At the Boltzmann equation in PET-MAD, on a structure that the potential relaxed and DFT didn't level, Li3Nb2Mo2Ru4GaGe3 (Cm, monoclinic) (temperature: 300) shows a MLIP-BTE fraction of phonon thermal conductivity arising from intermode tunneling at 300 K of 1.79 %, a Γ_4ph/Γ_total of heat-carrying modes (300 K, BTE, ML potential) of 3.9 %, a phonon MFP at 50% of cumulative κL at 300 K from the Boltzmann transport equation with an MLIP of 56.0 nm, a MLIP lattice thermal conductivity in the a direction at 300 K from the phonon BTE of 13.50 W m⁻¹ K⁻¹, a κL along b at 300 K (BTE, MLIP) of 13.20 W m⁻¹ K⁻¹ and a c-axis lattice thermal conductivity at 300 K from the Boltzmann transport equation with a machine-learned potential of 15.50 W m⁻¹ K⁻¹.
According to Boltzmann equation in PET-MAD, on a structure that the potential relaxed and DFT didn't, BaMgNi2O6 (P-31m, trigonal) (temperature: 300) has a MLIP-BTE fraction of phonon thermal conductivity arising from intermode tunneling at 300 K of 1.43 %, a Γ_4ph/Γ_total of heat-carrying modes (300 K, BTE, ML potential) of 5.9 %, a phonon MFP at 50% of cumulative κL at 300 K from the Boltzmann transport equation with an MLIP of 27.5 nm, a MLIP lattice thermal conductivity in the a direction at 300 K from the phonon BTE of 24.44 W m⁻¹ K⁻¹, a κL along b at 300 K (BTE, MLIP) of 24.44 W m⁻¹ K⁻¹ and a c-axis lattice thermal conductivity at 300 K from the Boltzmann transport equation with a machine-learned potential of 5.52 W m⁻¹ K⁻¹.
At the Boltzmann equation in PET-MAD, on a structure that the potential relaxed and DFT didn't level, Cs4CdBi2 (R-3m, rhombohedral) (temperature: 300) shows a MLIP-BTE fraction of phonon thermal conductivity arising from intermode tunneling at 300 K of 22.50 %, a Γ_4ph/Γ_total of heat-carrying modes (300 K, BTE, ML potential) of 38.5 %, a phonon MFP at 50% of cumulative κL at 300 K from the Boltzmann transport equation with an MLIP of 5.2 nm, a MLIP lattice thermal conductivity in the a direction at 300 K from the phonon BTE of 0.26 W m⁻¹ K⁻¹, a κL along b at 300 K (BTE, MLIP) of 0.26 W m⁻¹ K⁻¹ and a c-axis lattice thermal conductivity at 300 K from the Boltzmann transport equation with a machine-learned potential of 0.22 W m⁻¹ K⁻¹.